{"formula": "Ca3YAs3", "sg": "P2_13, No. 198", "xc": "r²SCAN", "electrons per atom (filled shells, Y 4d)": 1.9, "electrons per atom (filled shells, As 4s)": 1.7, "band centre from the valence band top (filled shells, As 4s) [eV]": -9.92, "electrons per atom (filled shells, As 4p)": 4.6, "band centre from the valence band top (filled shells, As 4p) [eV]": -1.84}